Calculated properties

According to hybrid DFT (HSE06), SnGe4Se5 (C2/m) has a calculated band gap in the presence of spin-orbit coupling of 0.00 eV.